At the HSE06 hybrid DFT level, Bi1 I1 In2 Se4 (space group Pnma) shows a calculated least direct gap of 2.19 eV, a calculated band gap with spin-orbit coupling of 1.75 eV and a calculated least direct gap with spin-orbit coupling of 1.78 eV.

At the HSE06 hybrid DFT level, Ba1 Ir1 O6 Pt1 (space group P312) shows a calculated least direct gap of 1.51 eV.

According to HSE06 hybrid DFT, Cs2 Pu3 Se6 (space group C2/m) has a calculated least direct gap of 0.85 eV.

At the HSE06 hybrid DFT level, Ba3 Ir2 Nb1 O9 (space group P63/mmc) shows a calculated least direct gap of 1.12 eV.

According to HSE06 hybrid DFT, Fe2 O6 W1 (space group P-31m) has a calculated least direct gap of 2.98 eV.

Experimentally, ZnTe0.5Se0.5 (alloy, F-43m) has a band gap of 2.12 eV and a band gap of 2.3 eV. At the HSE06 hybrid DFT level, ordered ZnTe0.5Se0.5 (space group P-4m2) shows a calculated least direct gap of 1.99 eV, a calculated band gap with spin-orbit coupling of 1.73 eV and a calculated least direct gap with spin-orbit coupling of 1.73 eV.

At the HSE06 hybrid DFT level, As2 Fe1 Ru1 V2 (space group Pm) shows a calculated least direct gap of 1.22 eV and a calculated band gap with spin-orbit coupling of 1.22 eV.

According to HSE06 hybrid DFT, Cs2 Li1 P1 (space group Cmcm) has a calculated least direct gap of 1.78 eV and a calculated band gap with spin-orbit coupling of 1.78 eV.